Computed values

With LDA, we obtain for tetragonal Ca2OS (space group P-4m2) a volume of the conventional unit cell of 67.26 Å³ and a number of formula units Z of 1.